| crystal | space group | system | method | result |
|---|---|---|---|---|
| LuAu4 | I4/m | - | PBEsol+SOC | plasma frequency along the a axis 4.9 eV; ħω_p,c 5.0 eV |
| NiAu2CuSn2 | Immm | +1.5% uniaxial strain along [001] | PET-OMat-S (machine-learned potential) | volume 18 A^3/atom |
| Ag₅Ba₂In₅ | Amm2 | - | r²SCAN | In 5p orbital occupancy per atom 2.6; occupied In 5p band centre relative to EF -2.80 eV |
| Cu₂S₅Sn₂Zr | C2/m | - | r²SCAN | energy above hull (E_hull) 52 meV/atom; cohesive energy Ec 4.25 eV atom⁻¹; volumetric mass density 4.97 g cm⁻³; DFT+SOC formation energy -0.769 eV atom⁻¹ |
| NiPd₂Ta | P4/mmm | - | HSE06 | volume 14 A^3/atom |
| Ag₄PtY₅ | P4/mmm | - | r²SCAN | shear modulus G 31.0 GPa; Young's modulus (Y) 82.2 GPa; negative ratio of transverse to axial strain 0.33; volumetric mass density 7.65 g cm⁻³; bulk modulus B 79.4 GPa; A^U 0.05 |
| Cu₂Pd₄Zn₃ | P3̄m1 | - | r²SCAN | Fermi-level density of states 0.25 per eV per atom |
| NaCo2S4 | P2/m | double counting: fixed, bands: pbesol, kelvin: 600 | PBEsol+DMFT at 600 K with a fixed double counting | minimum of the magnetic-ion character at the VBM and at the CBM (DMFT, 0 if gapless or if the gap is set by a wide band) 0.00 % |
| PtY | Pm3̄m | - | r²SCAN | volume 21 A^3/atom |
| NaSbV4O12 | P-1 | +2% biaxial strain in the (001) plane | PBEsol | lattice parameter a 5.487 angstrom; lattice parameter b 7.302 angstrom; cell parameter along the c axis 7.175 angstrom; volumetric mass density 3.405 g cm⁻³; avg. NN distance rNN 1.774 angstrom; smallest first-neighbour distance of antimony 2.210 angstrom |
| rock-salt HRb | Fm3̄m | - | r2SCAN and r2SCAN+rVV10 | largest ωLO among the polar modes 766 cm-1 |
| LiRuSn₄ | I4/mcm | - | r²SCAN | λ 0.46; proportion of the total e-ph coupling strength λ carried by the three lowest-lying branches 10 %; Tc 0.62 K; anisotropic superconducting transition temperature 0.71 K; McMillan Tc 0.70 K; Allen–Dynes Tc 0.71 K |